First-principles data

r²SCAN+rVV10 predicts that the 151Eu nuclear gamma resonance (NGR) spectrum of Li4Eu3Bi4 (space group Immm) has an average isomer shift relative to EuF3 of -10.5 mm/s.